First-principles data

DFT (r2SCAN) predicts that Mg3Pt3CuZn2 in P-62m has a product of resistivity and electron mean free path along the least favourable axis of 15.3 ×10⁻¹⁶ Ω m².